Computed values

Task: estimate the r2SCAN and r2SCAN+rVV10 result for zincblende MgTe (remark: signs depend on the cell's orientation).
Answer: purely electronic Pockels coefficient r41 -1.69 pm/V

Q: What does PBEsol give for Ag2InF5 in Cmcm (+1% biaxial strain in the (010) plane)?
A: The hole eff. mass (directional harmonic avg.) is 3.220 m_e.

Q: What does LDA give for CsNa5As2 in Immm?
A: The heat of formation is -0.46 eV atom⁻¹.

Task: estimate the HSE06 result for the (Te(Sb) + Va(Sb)) complex in zincblende GaSb in #216 (remark: the host may rearrange around Te_Sb–v_Sb(+2); Te_Sb–v_Sb can rearrange into a lower defect; shallow levels aren't counted).
Answer: maximum stable defect charge q 2 e

Task: estimate the PBEsol result for Au2AgCuIn2 in #115.
Answer: frequency of the lowest Γ-point optical mode (negative values denote imaginary frequencies) 52.08 cm-1

Q: What does r2SCAN give for ordered Hf0.25Zr0.75O2 in #1 (remark: signs depend on the cell's orientation)?
A: The piezoelectric strain coefficient d31 is 0.0 pC/N, the piezoelectric strain coefficient d32 is -0.1 pC/N, the piezoelectric strain coefficient d33 is -0.1 pC/N, the piezoelectric strain coefficient d34 is 3.5 pC/N, the piezoelectric strain coefficient d35 is 0.1 pC/N and the piezoelectric strain coefficient d36 is 0.2 pC/N.

Q: What does r2SCAN+D4 give for C16H11ISe in #1 (remark: doubtful)?
A: The hole eff. mass (directional harmonic avg.) is 2.897 m_e.

Task: estimate the PBEsol result for BaAu2O4 in #88 (-1.2% [001] uniaxial strain).
Answer: frequency of the lowest Γ-point optical mode (negative values denote imaginary frequencies) 85.00 cm-1, mean high-frequency relative permittivity 6.249 and static refractive index n(0) averaged over directions 2.500